DFT results

Within r2SCAN+rVV10, monoclinic Rb<sub>3</sub>LiBe<sub>4</sub>As<sub>4</sub> [Cm] is found to have a density of 3.35 g/cm³, an energy above competing phases of 56 meV/atom and a cohesive energy of 3.16 eV/atom. TeO2 [Pna21] was studied in r2SCAN meta-GGA, where its density equals 5.28 g/cm³ and its cohesive energy equals 3.67 eV/atom. Experiment gives TeO2 (P41212) a cohesive energy of 3.57 eV per atom (heats of formation). Experiment gives TeO2 (paratellurite, P41212) a density of 5.99 g/cm³ (298 K). hexagonal LiGeP [P6<sub>3</sub>mc] was studied in r2SCAN meta-GGA, where its density equals 3.25 g/cm³ and its cohesive energy equals 3.30 eV/atom. Within r2SCAN meta-GGA, rhombohedral Li<sub>3</sub>V<sub>5</sub>O<sub>8</sub> [R-3m] is found to have a density of 4.70 g/cm³, a cohesive energy of 5.67 eV/atom and a states at Fermi level of 0.43 per eV per atom. Within DFT (PBEsol), orthorhombic LiSrPo<sub>3</sub> [Cmcm] is found to have a density of 7.53 g/cm³ and a states at Fermi level of 0.15 per eV per atom. Li3Sb [Fm-3m] was studied in DFT (PBEsol), where its density equals 3.461 g/cm³, its mean distance to the nearest neighbour equals 2.811 Å, its lattice constant a equals 6.492 Å and its mean distance from the Li site to its 8 nearest neighbours equals 2.811 Å. As measured, it has a density of 3.29 g/cm³ (β) and a = 6.56 Å (β, cubic). Within r2SCAN+rVV10, orthorhombic CsCu<sub>2</sub>NbSe<sub>4</sub> [Ama2] is found to have a density of 5.12 g/cm³, an energy above competing phases of -22 meV/atom and a cohesive energy of 4.22 eV/atom. tetragonal CaTiN<sub>2</sub> [P4/nmm] was studied in r2SCAN+rVV10, where its density equals 3.61 g/cm³, its energy above competing phases equals -85 meV/atom and its cohesive energy equals 5.88 eV/atom. Within r2SCAN meta-GGA, monoclinic ScZrNiSi<sub>2</sub> [C2/m] is found to have a density of 5.22 g/cm³, an energy above competing phases of -2 meV/atom, a cohesive energy of 5.68 eV/atom and a states at Fermi level of 0.43 per eV per atom. Heusler Ni<sub>2</sub>ZrGa [Fm-3m] was studied in r2SCAN meta-GGA, where its density equals 8.30 g/cm³, its cohesive energy equals 5.00 eV/atom and its states at Fermi level equals 0.80 per eV per atom. monoclinic lithium manganese arsenate [Pc] was studied in r2SCAN+U, where its density equals 3.63 g/cm³. Within r2SCAN+D4, tetragonal antimony telluride [P4/m] is found to have a density of 6.58 g/cm³, an energy above competing phases of 278 meV/atom and a states at Fermi level of 0.58 per eV per atom. Measurements on Sb2Te3 (tetradymite, R-3m) find a density of 6.44 g/cm³. orthorhombic UBr3Cl [Imm2] was studied in r2SCAN+rVV10, where its density equals 5.75 g/cm³, its energy above competing phases equals 8 meV/atom and its cohesive energy equals 4.10 eV/atom. CsNb3S6 [P-31m] was studied in r2SCAN meta-GGA, where its density equals 3.74 g/cm³, its energy above competing phases equals 99 meV/atom, its cohesive energy equals 5.09 eV/atom and its states at Fermi level equals 0.46 per eV per atom. TlBi2O4I [P4/mmm] was studied in vdW-DF-cx, where its density equals 9.22 g/cm³ and its energy above competing phases equals 12 meV/atom. Within r2SCAN+U, MnGeO4 [I41md] is found to have a density of 5.70 g/cm³ and an energy above competing phases of 1 meV/atom. Within r2SCAN meta-GGA, cubic Cs<sub>2</sub>HgTe [Fm-3m] is found to have a density of 5.42 g/cm³, an energy above competing phases of 5 meV/atom and a cohesive energy of 1.95 eV/atom. trigonal PbMnTeO<sub>6</sub> [P312] was studied in DFT (PBE), where its density equals 6.38 g/cm³, its energy above competing phases equals -85 meV/atom and its cohesive energy equals 4.43 eV/atom. Experimentally, PbMnTeO6 (kuranakhite, orthorhombic) has a density of 6.66 g/cm³ (X-ray density). Within DFT (PBE), cubic LiYPd<sub>2</sub> [Fm-3m] is found to have a density of 6.94 g/cm³, an energy above competing phases of 35 meV/atom, a cohesive energy of 3.98 eV/atom and a states at Fermi level of 0.42 per eV per atom. Within r2SCAN+rVV10, orthorhombic K<sub>11</sub>Na<sub>10</sub>Cl<sub>21</sub> [Imm2] is found to have a density of 2.11 g/cm³ and a cohesive energy of 3.35 eV/atom. Within r2SCAN meta-GGA, tetragonal BaPbUO<sub>6</sub> [P4/nmm] is found to have a density of 7.37 g/cm³, an energy above competing phases of 82 meV/atom and a cohesive energy of 5.58 eV/atom. tetragonal KBe<sub>4</sub>P<sub>3</sub> [P4/mmm] was studied in r2SCAN+rVV10, where its density equals 2.25 g/cm³ and its cohesive energy equals 3.86 eV/atom. Within optB86b-vdW, 4H-CdI2 [P63mc] is found to have a density of 5.66 g/cm³. In experiments on it, the density is 5.67 g/cm³. Within r2SCAN+rVV10, rhombohedral Ba<sub>4</sub>Ag<sub>3</sub>F<sub>11</sub> [R3m] is found to have a density of 5.30 g/cm³, an energy above competing phases of 65 meV/atom and a cohesive energy of 4.70 eV/atom. cubic lanthanum hexaboride [Pm-3m] (-2.4% (001) biaxial strain) was studied in DFT (PBEsol), where its density equals 5.029 g/cm³, its mean distance to the nearest neighbour equals 1.812 Å, its shortest distance from B to its first shell of neighbours equals 1.604 Å, its longest distance from B to its first shell of neighbours equals 1.739 Å and its strain normal to the (001) plane equals 0.275 %. Experiment gives unstrained LaB6 (cubic, Pm-3m) a density of 4.76 g/cm³ (298 K). Within r2SCAN+rVV10, trigonal Cu<sub>3</sub>MoCl<sub>6</sub> [P31m] is found to have a density of 3.88 g/cm³ and a cohesive energy of 3.44 eV/atom. Within r2SCAN+U, tetragonal CuMn<sub>2</sub>F<sub>6</sub> [P4<sub>2</sub>/mnm] is found to have a density of 4.19 g/cm³. Within HSE06+D3, La3RuI3 [P21/m] is found to have a density of 6.23 g/cm³ and an energy above competing phases of -41 meV/atom. tetragonal UIr<sub>2</sub>B<sub>2</sub>C [I4/mmm] was studied in DFT (PBE), where its density equals 14.52 g/cm³, its energy above competing phases equals 9 meV/atom, its cohesive energy equals 7.32 eV/atom and its states at Fermi level equals 0.74 per eV per atom. tetragonal strontium cobaltite [I4/mmm] was studied in r2SCAN+U, where its density equals 5.70 g/cm³, its energy above competing phases equals 62 meV/atom and its states at Fermi level equals 0.21 per eV per atom. Measurements on SrCoO3 (perovskite, Pm-3m) find a density of 5.605 g/cm³ (from unit-cell volume). Within DFT (PBE), monoclinic MnSbS [P2<sub>1</sub>/c] is found to have a density of 6.56 g/cm³, an energy above competing phases of 100 meV/atom, a cohesive energy of 3.53 eV/atom and a states at Fermi level of 0.56 per eV per atom. orthorhombic lithium metaborate [Cmc2<sub>1</sub>] was studied in r2SCAN meta-GGA, where its density equals 2.99 g/cm³ and its cohesive energy equals 5.86 eV/atom. When LiBO2 (phase not stated) is measured, the density is 2.18 g/cm³ (298 K, monoclinic).